compound; space group; theory; result
YSc2Cu4Ge2Si2; No. 71; r2SCAN meta-GGA; "average partial charge on yttrium by Bader partitioning 1.64 e; average partial charge on scandium by Bader partitioning 1.57 e; average partial charge on copper by Bader partitioning -0.31 e; average partial charge on germanium by Bader partitioning -1.18 e; average partial charge on silicon by Bader partitioning -0.59 e"
SiO2; Cmc21; r2SCAN meta-GGA; "average partial charge on silicon by Bader partitioning 3.37 e; average partial charge on oxygen by Bader partitioning -1.68 e"
NaYbAs2O7; No. 5; r2SCAN meta-GGA; "average partial charge on sodium by Bader partitioning 0.90 e; average partial charge on ytterbium by Bader partitioning 2.26 e; average partial charge on arsenic by Bader partitioning 2.87 e; average partial charge on oxygen by Bader partitioning -1.27 e"
Ti2AuGa2; P4/mbm; r2SCAN meta-GGA; "average partial charge on titanium by Bader partitioning 1.31 e; average partial charge on gold by Bader partitioning -1.39 e; average partial charge on gallium by Bader partitioning -0.62 e"